DFT results

La₂CoZnSb [P4/mmm] by r2SCAN+rVV10 -> states at Fermi level with spin-orbit coupling 0.32 per eV per atom
Nb₄Pt [C2/m] by r2SCAN -> states at Fermi level with spin-orbit coupling 0.76 per eV per atom, cohesive energy with spin-orbit coupling 6.37 eV/atom
Hf2Ni3Al9 [C2/c] by r2SCAN -> states at Fermi level with spin-orbit coupling 0.36 per eV per atom, cohesive energy with spin-orbit coupling 4.65 eV/atom
TaNiAl [Amm2] by r2SCAN -> states at Fermi level with spin-orbit coupling 0.78 per eV per atom, cohesive energy with spin-orbit coupling 5.68 eV/atom